First-principles data

## Lu11Y5O24 [P1]
DFT-r2SCAN results
elastic tensor component C24: 0.2 GPa
elastic tensor component C25: 0.3 GPa
elastic tensor component C26: -9.3 GPa
elastic tensor component C34: -0.1 GPa
elastic tensor component C35: 0.3 GPa
elastic tensor component C36: 9.9 GPa

## V contact on Si(111)
DFT-r2SCAN results
interfacial energy per unit area (γ_int): -0.30 J/m2

## LaNi4B [P6/mmm]
DFT-r2SCAN results
mean Bader atomic volume of lanthanum: 18.8 Å³
mean Bader atomic volume of nickel: 12.6 Å³
mean Bader atomic volume of boron: 7.9 Å³

## ordered ScAgCuIn0.5Ga0.5 [P-4m2], 2/2 superlattice
PET-MAD-S 1.6 (machine-learned potential) results
E_f: -0.31 eV per atom

## Fe2SbS3 [Pm]
DFT-r2SCAN results
occupation n_3d per Fe atom: 6.8
normalized first moment of the occupied Fe 3d projected density of states about E_F: -2.32 eV
occupation n_5s per Sb atom: 1.7
normalized first moment of the occupied Sb 5s projected density of states about E_F: -9.80 eV
occupation n_5p per Sb atom: 3.0
normalized first moment of the occupied Sb 5p projected density of states about E_F: -4.20 eV

## V2CoNiSi2 [R-3m], neutral vanadium antisite on the Ni site, calculated in a cell of 24 atoms
SOGGA11 results
average DOS within approximately ±0.4 eV of the Fermi level: 0.912 states/eV per atom
net μ_spin per cell: 0.001 μB
largest local spin magnetic moment μ_spin: 0.000 μB

## CsCl-type thallium bromide [Pm-3m]
r2SCAN+D3 results
remark: without LO-TO splitting
highest-frequency Γ mode without LO–TO splitting: 41 cm⁻¹
observed: zone-centre TO phonon = 43 cm⁻¹ (infrared reflectivity oscillator fit)

## TaRuSb [F-43m], C atom occupying a Sb lattice site, at the defect's most favorable μ limit
r2SCAN with HSE06 band edges results
defect formation energy at the valence band maximum (q = +3): 4.94 eV
defect formation energy at the valence band maximum (q = +2): 5.56 eV
defect formation energy at the valence band maximum (q = +1): 5.60 eV
defect formation energy at the valence band maximum (q = 0): 6.06 eV
defect formation energy at the valence band maximum (q = -1): 6.64 eV

## Ca2PtAuP2 [P-6m2]
SevenNet-0 (machine-learned potential) results
lowest zone-center optical phonon frequency (negative if imaginary): 29.92 cm⁻¹

## RbBeAs [C2/m]
r2SCAN+rVV10 results
V_zz at the Rb nucleus: 2.67 ×10²¹ V/m²
η of the EFG at Rb: 0.28
Rb NQCC (absolute value): 8.60 MHz
position of the highest-frequency peak in the rubidium NQR spectrum: 4.36 MHz
V_zz at the Be nucleus: 0.85 ×10²¹ V/m²
η of the EFG at Be: 0.21

## ordered Sr0.25Ca0.75Te [Cmmm], vacancy on the Te sublattice, Wyckoff 4i, at 0 0.25 0 in direct coordinates
r2SCAN+rVV10 with HSE06 band edges results
remark: further charges may be stable
ZPL (e⁻ capture at q = +2): 1.26 eV
reorganization energy for electron capture by the q = +2 defect: 0.36 eV
⟨ħω⟩ (e⁻ capture, initial q = +2): 19 meV
Huang–Rhys factor (lower bound) for electron capture in the +2 charge state: 19.3
classical electron capture barrier ΔE_b (initial charge +2): 0.56 eV
luminescence band maximum for radiative capture of an electron by the defect with charge +2: 0.90 eV

## Al0.625Ga0.375As0.0625Sb0.9375/GaSb on GaSb(001)
HSE06+SOC results
CBO (GaSb − Al0.625Ga0.375As0.0625Sb0.9375): -0.424 eV
VBO (Al0.625Ga0.375As0.0625Sb0.9375 − GaSb): -0.317 eV
calculated band gap E_g of Al0.625Ga0.375As0.0625Sb0.9375: 1.330 eV
calculated band gap E_g of GaSb: 0.589 eV

## ordered Ba0.5Sr0.5PtAs [P-3m1]
r2SCAN+rVV10 results
ε_2^inter(0.5 eV): 1.5
ε_2^inter(0.75 eV): 1.7
ε_2^inter(1 eV): 8.6
ε_2^inter(1.25 eV): 21
ε_2^inter(1.5 eV): 21
ε_2^inter(2 eV): 5.8

## MgZrPdZn [F-43m]
PET-OMat-S (machine-learned potential) results
lowest zone-center optical phonon frequency (negative if imaginary): 100.9 cm⁻¹

## C14H10S5 [P-1]
r2SCAN+rVV10 results
mean Bader atomic volume of carbon: 10.1 Å³
mean Bader atomic volume of hydrogen: 6.6 Å³
mean Bader atomic volume of sulfur: 25.9 Å³

## NdCd(110) (Pm-3m)/BN(0001) (P6_3/mmc)
r2SCAN+rVV10 with HSE06 band edges results
remark: this method failed a lab check: a barrier's change between two metals on one substrate; 4f levels left out
barrier height Φ_Bn: 0.997 eV
barrier height Φ_Bp: 4.52 eV